Calculated properties

InGaSeS in P63mc by rev-vdW-DF2 -> volume 26 Å³/atom
orthorhombic GdScVB6 in Pmma by PBE -> shear modulus 191 GPa, Young's modulus 434 GPa